DFT results

1. zinc-blende InP [F-43m], In vacancy, in the growth that favours it most: r²SCAN+rVV10 with HSE06 band edges (remark: further charges may be stable) defect formation enthalpy with the Fermi energy at midgap 2.70 eV
2. Sr3WO6 [P2_1/c, #14], oxygen monovacancy (VO), site 4e at 0.39 0.05 0.28, in the growth that favours it most: r²SCAN with HSE06 band edges (remark: further charges may be stable; From another starting structure this defect rearranged the whole cell, so a lower form exists, its energies are upper limits, and its levels may be wrong) defect formation enthalpy with the Fermi energy at midgap -0.72 eV
3. CdGaSbS [R3m, #160], antimony-on-sulfur antisite (SbS), in the growth that favours it most: r²SCAN+rVV10 with HSE06 band edges defect formation enthalpy with the Fermi energy at midgap 0.37 eV
4. Ag2ScInO4 [P-3m1], In on Sc's site, in equilibrium with the phases into which the crystal would decompose: r²SCAN with HSE06 band edges defect formation enthalpy with the Fermi energy at midgap 0.23 eV
5. AgScS2 [P-3m1], Sr on Ag's site, in the growth that favours it most: r²SCAN with HSE06 band edges (remark: further charges may be stable) defect formation enthalpy with the Fermi energy at midgap 1.04 eV
6. ThNBr [P4/nmm], interstitial Th, in the growth that favours it most: r²SCAN+rVV10 with HSE06 band edges defect formation enthalpy with the Fermi energy at midgap 5.54 eV
7. ScSiTe3 [P-31m, #162], tellurium-site iodine (ITe), in the growth that favours it most: r²SCAN+rVV10 with HSE06 band edges defect formation enthalpy with the Fermi energy at midgap 0.86 eV
8. WS2 [P-6m2, #187], tungsten-site niobium (NbW), site 1a at 0 0 0, in the growth that favours it most: r²SCAN+rVV10 with HSE06 band edges (remark: further charges may be stable) defect formation enthalpy with the Fermi energy at midgap -0.41 eV
9. Na6MgS4 [P63mc], P on S's site, site 2b at 1/3 2/3 0.06, in the growth that favours it most: r²SCAN with HSE06 band edges defect formation enthalpy with the Fermi energy at midgap 1.37 eV
10. AgCuCdSiTe4 [I-4], Pm on Cd's site, in the growth that favours it most: r²SCAN+rVV10 with HSE06 band edges defect formation enthalpy with the Fermi energy at midgap 1.93 eV
11. Zn2GaPN4 [I-4, #82], nitrogen monovacancy (VN), in equilibrium with the phases into which the crystal would decompose: r²SCAN with HSE06 band edges (remark: further charges may be stable) defect formation enthalpy with the Fermi energy at midgap 2.30 eV
12. RbNbO3 [P4mm, #99], rubidium monovacancy (VRb), in the growth that favours it most: r²SCAN with HSE06 band edges (remark: further charges may be stable) defect formation enthalpy with the Fermi energy at midgap 0.83 eV
13. Al2SbAs [I-42d, #122], antimony-site oxygen (OSb), in the growth that favours it most: r²SCAN+rVV10 with HSE06 band edges (remark: further charges may be stable) defect formation enthalpy with the Fermi energy at midgap 3.43 eV
14. ZnBeGe2N4 [I-4, #82], nitrogen-site oxygen (ON), in equilibrium with the phases into which the crystal would decompose: r²SCAN with HSE06 band edges defect formation enthalpy with the Fermi energy at midgap 1.43 eV
15. chalcopyrite CdGeP2 [I-42d], C on P's site, in the growth that favours it most: r²SCAN with HSE06 band edges defect formation enthalpy with the Fermi energy at midgap 2.22 eV
16. MgTi2O2(PO4)2 [P2_1/c, #14], oxygen-site fluorine (FO), site 4e at 0.23 0.16 1.0, in the growth that favours it most: r²SCAN with HSE06 band edges (remark: further charges may be stable; Its formation energy is below zero at every Fermi level, so either the crystal takes up this defect in bulk, or a competing phase that would limit it isn't listed) defect formation enthalpy with the Fermi energy at midgap -1.28 eV
17. m-ZrO2, sodium in an interstitial position (Na_i), in the growth that favours it most: r²SCAN with HSE06 band edges (remark: further charges may be stable) defect formation enthalpy with the Fermi energy at midgap 0.75 eV
18. MgAl2Se4 [R-3m, #166], aluminum-on-selenium antisite (AlSe), site 6c at 0 0 0.12, in the growth that favours it most: r²SCAN+rVV10 with HSE06 band edges (remark: further charges may be stable) defect formation enthalpy with the Fermi energy at midgap 2.68 eV
19. RbIn5S8 [C2/m], interstitial Rb, in the growth that favours it most: r²SCAN with HSE06 band edges defect formation enthalpy with the Fermi energy at midgap 1.97 eV
20. Ag2ZnSnS4 [I-42m], N on S's site, in the growth that favours it most: r²SCAN with HSE06 band edges defect formation enthalpy with the Fermi energy at midgap 3.34 eV
21. Ca4PdN2 [Cmcm, #63], nitrogen monovacancy (VN), in the growth that favours it most: r²SCAN with HSE06 band edges (remark: further charges may be stable) defect formation enthalpy with the Fermi energy at midgap 0.05 eV
22. NaCdAs [Pnma, #62], arsenic-site carbon (CAs), in the growth that favours it most: r²SCAN with HSE06 band edges defect formation enthalpy with the Fermi energy at midgap 3.66 eV
23. RbZnBe3F9 [P-6c2], Al on Be's site, in the growth that favours it most: r²SCAN with HSE06 band edges defect formation enthalpy with the Fermi energy at midgap 0.65 eV
24. BaCu4S3 [Cmcm], interstitial S, in the growth that favours it most: r²SCAN with HSE06 band edges (remark: further charges may be stable; The perfect crystal gains by a distortion that a defect or a carrier set off in another calculation, so it is probably unstable at 0 K, and these numbers are for the undistorted form) defect formation enthalpy with the Fermi energy at midgap 1.60 eV
25. zinc-blende BP [F-43m, #216], boron-site beryllium (BeB), in the growth that favours it most: r²SCAN with HSE06 band edges defect formation enthalpy with the Fermi energy at midgap 0.82 eV
26. Hf2ZrPt4Sb4 [I-42m, #121], antimony monovacancy (VSb), site 4e at 0 0 0.27, in the growth that favours it most: r²SCAN with HSE06 band edges defect formation enthalpy with the Fermi energy at midgap 3.60 eV
27. BaAg2MgV2O8 [P-3, #147], oxygen-site nitrogen (N_O), site 6g at 0.09 0.33 0.68, in equilibrium with the phases into which the crystal would decompose: r²SCAN with HSE06 band edges defect formation enthalpy with the Fermi energy at midgap 4.22 eV
28. K3OI [Pm-3m, #221], iodine self-interstitial (I_i), in the growth that favours it most: r²SCAN+rVV10 with HSE06 band edges defect formation enthalpy with the Fermi energy at midgap 3.17 eV
29. zinc-blende GeSi, germanium self-interstitial (Ge_i), in the growth that favours it most: r²SCAN with HSE06 band edges defect formation enthalpy with the Fermi energy at midgap 3.83 eV
30. Pb2CuO(PO4)(SO4) [P2_1/m, #11], oxygen monovacancy (VO), site 2e at 0.11 0.25 0.58, in equilibrium with the phases into which the crystal would decompose: r²SCAN with HSE06 band edges (remark: further charges may be stable) defect formation enthalpy with the Fermi energy at midgap 1.29 eV
31. PbAs2O6 [P-31m, #162], oxygen self-interstitial (O_i), in the growth that favours it most: r²SCAN with HSE06 band edges defect formation enthalpy with the Fermi energy at midgap 2.78 eV
32. K2NiF4-type Ca2SiO4 [I4/mmm, #139], silicon-site aluminum (AlSi), in the growth that favours it most: r²SCAN with HSE06 band edges (remark: further charges may be stable) defect formation enthalpy with the Fermi energy at midgap -2.35 eV